First-principles data

| compound | symmetry | functional | result |
|---|---|---|---|
| In5Si2 | No. 166 | r2SCAN | volume of the unit cell (hexagonal axes, Z = 3) 547.7 Å³ |
| CuTaS3 | No. 62 | HSE06+D3 | volume of the conventional unit cell (Z = 4) 374.2 Å³ |